DFT results

r2SCAN predicts that orthorhombic Cu2MgO4 (space group No. 74) has a minimum Cu–O interatomic distance of 1.87 Å and a minimum Mg–O interatomic distance of 2.01 Å.
r2SCAN gives AmCm3(PO4)4 (space group Cm) a minimum P–O interatomic distance of 1.54 Å, a minimum Am–O interatomic distance of 2.40 Å and a Cm–O nearest-neighbor distance of 2.40 Å.
r2SCAN gives monoclinic Ag3NbO4 (space group No. 15) a minimum Nb–O interatomic distance of 1.85 Å and a minimum Ag–O interatomic distance of 2.15 Å.
r2SCAN gives orthorhombic CdO10Pb6Te (space group No. 20) a minimum Te–O interatomic distance of 1.94 Å, a minimum Pb–O interatomic distance of 2.19 Å and a minimum Cd–O interatomic distance of 2.23 Å.
r2SCAN predicts that ScFe6Zn6 (space group Immm) has a dNN(Fe–Fe) of 2.43 Å, a minimum Fe–Zn interatomic distance of 2.50 Å, a dNN(Zn–Zn) of 2.60 Å and a minimum Sc–Zn interatomic distance of 2.91 Å.
r²SCAN+rVV10 predicts that triclinic Ag5Br5Cl2 (space group No. 2) has a minimum Ag–Cl interatomic distance of 2.55 Å and a minimum Ag–Br interatomic distance of 2.58 Å.
r²SCAN+U gives orthorhombic FeNiO12Ta4 (space group No. 65) a minimum Ta–O interatomic distance of 1.97 Å, a minimum Fe–O interatomic distance of 2.08 Å and a minimum Ni–O interatomic distance of 2.09 Å.
r²SCAN+rVV10 gives rhombohedral Ca3S4Sb2Te2 (space group No. 166) a minimum Ca–S interatomic distance of 2.84 Å and a minimum Sb–Te interatomic distance of 2.95 Å.
r2SCAN gives tetragonal AgAu9Pd2 (space group No. 123) a dNN(Au–Au) of 2.87 Å, a minimum Pd–Au interatomic distance of 2.87 Å and a minimum Ag–Au interatomic distance of 2.90 Å.
r2SCAN predicts that InCr2S4 (space group Fd-3m) has a minimum Cr–S interatomic distance of 2.46 Å and a minimum In–S interatomic distance of 2.50 Å.
r2SCAN gives HfTi2TaN4 (space group P2/m) a minimum Ti–N interatomic distance of 2.14 Å, a minimum Ta–N interatomic distance of 2.19 Å and a minimum Hf–N interatomic distance of 2.21 Å.
r2SCAN gives orthorhombic O6Pd2PtZn (space group No. 65) a minimum Pt–O interatomic distance of 1.94 Å, a minimum Pd–O interatomic distance of 2.01 Å and a minimum Zn–O interatomic distance of 2.15 Å.
r2SCAN predicts that orthorhombic F5K2Y (space group No. 62) has a minimum Y–F interatomic distance of 2.18 Å and a minimum K–F interatomic distance of 2.63 Å.
r²SCAN+U predicts that triclinic BaO16V8 (space group No. 2) has a minimum V–O interatomic distance of 1.81 Å and a minimum Ba–O interatomic distance of 2.85 Å.
r2SCAN predicts that tetragonal AlIr5Mg2P2 (space group No. 127) has a minimum Ir–P interatomic distance of 2.32 Å, a minimum Mg–P interatomic distance of 2.60 Å and a minimum Ir–Al interatomic distance of 2.65 Å.
r2SCAN gives monoclinic MnSi (space group No. 14) a minimum Mn–Si interatomic distance of 2.37 Å.
r2SCAN predicts that orthorhombic AmO7RaTa2 (space group No. 71) has a minimum Ta–O interatomic distance of 1.86 Å, a minimum Am–O interatomic distance of 2.56 Å and a minimum Ra–O interatomic distance of 2.77 Å.
r2SCAN predicts that tetragonal PdPt9Sb2 (space group No. 123) has a minimum Pt–Sb interatomic distance of 2.74 Å, a dNN(Pt–Pt) of 2.80 Å and a minimum Pd–Pt interatomic distance of 2.81 Å.
r²SCAN+rVV10 predicts that Tl2InGaBr4 (space group P2/m) has a minimum Ga–Br interatomic distance of 3.16 Å, a minimum In–Br interatomic distance of 3.24 Å and a minimum Tl–Br interatomic distance of 3.26 Å.
r²SCAN+U predicts that zincblende CoO (space group No. 216) has a minimum Co–O interatomic distance of 1.97 Å.
r2SCAN gives Ti2FeAl2 (space group I41/amd) a minimum Ti–Fe interatomic distance of 2.44 Å and a minimum Fe–Al interatomic distance of 2.47 Å.
r²SCAN+rVV10 gives trigonal Sb4Se7Sn (space group No. 164) a minimum Sb–Se interatomic distance of 2.79 Å and a minimum Sn–Se interatomic distance of 2.95 Å.
r2SCAN predicts that monoclinic Au4Mg2Zn3 (space group No. 12) has a dNN(Zn–Zn) of 2.56 Å, a minimum Au–Zn interatomic distance of 2.63 Å and a minimum Mg–Au interatomic distance of 2.77 Å.
r2SCAN gives orthorhombic AgKO4P (space group No. 33) a minimum P–O interatomic distance of 1.51 Å, a minimum Ag–O interatomic distance of 2.12 Å and a minimum K–O interatomic distance of 2.65 Å.
r2SCAN predicts that rhombohedral Al5Sr2Zn12 (space group No. 166) has a dNN(Al–Al) of 2.62 Å, a minimum Zn–Al interatomic distance of 2.62 Å, a dNN(Zn–Zn) of 2.62 Å and a minimum Sr–Al interatomic distance of 3.21 Å.
r2SCAN predicts that orthorhombic CuPu3S6 (space group No. 36) has a minimum Cu–S interatomic distance of 2.30 Å and a minimum Pu–S interatomic distance of 2.71 Å.
r2SCAN predicts that orthorhombic Ni5Si3Y (space group No. 62) has a minimum Ni–Si interatomic distance of 2.24 Å and a minimum Y–Si interatomic distance of 2.91 Å.
r2SCAN predicts that trigonal BiMgO6Pu (space group No. 163) has a minimum Pu–O interatomic distance of 2.00 Å, a minimum Mg–O interatomic distance of 2.09 Å and a minimum Bi–O interatomic distance of 2.36 Å.
r2SCAN gives orthorhombic B4MgNi (space group No. 55) a dNN(B–B) of 1.69 Å, a minimum Ni–B interatomic distance of 2.12 Å and a minimum Mg–B interatomic distance of 2.46 Å.
r²SCAN+rVV10 gives triclinic Br2Cl6I3Sb (space group No. 2) a minimum Sb–Cl interatomic distance of 2.36 Å, a minimum I–Br interatomic distance of 2.51 Å and a dNN(I–I) of 2.92 Å.
r2SCAN predicts that trigonal IrNiSn2 (space group No. 164) has a minimum Ni–Sn interatomic distance of 2.64 Å and a minimum Ni–Ir interatomic distance of 2.65 Å.
r2SCAN predicts that Mg5AgIn4 (space group P4/mmm) has a minimum Mg–Ag interatomic distance of 2.86 Å and a minimum Mg–In interatomic distance of 3.15 Å.